{"formula": "SmDyS2I2", "sg": "Pmm2", "xc": "r2SCAN+rVV10", "electron effective mass along a [m_e]": 0.56, "electron effective mass along b [m_e]": 1.3, "effective mass of electrons along the crystallographic c axis [m_e]": 1.8}
{"formula": "TiTaMn4", "sg": "#216", "xc": "DFT (r2SCAN)", "interband ε_2 at 0.5 eV": 79, "interband ε_2 at 0.75 eV": 58, "interband ε_2 at 1 eV": 47, "interband ε_2 at 1.25 eV": 41, "interband ε_2 at 1.5 eV": 38, "interband ε_2 at 2 eV": 31}
{"formula": "Hf3CSb", "sg": "#63", "xc": "DFT (r2SCAN)", "shear elastic modulus [GPa]": 84.6, "modulus of elasticity [GPa]": 214, "ν": 0.27, "density [g/cm³]": 12.4, "bulk modulus (K) [GPa]": 150, "universal anisotropic index": 0.61}
{"formula": "BaIrSn3 (001) surface", "sg": "#107", "case": "terminated by half a layer of Ba, with Sn beneath and, on the other side, terminated by half a layer of Ba, with Ir beneath", "xc": "DFT (r2SCAN)", "average surface energy [J/m2]": 1.04, "average isotropic surface stress (positive = tensile) [N/m]": 0.3}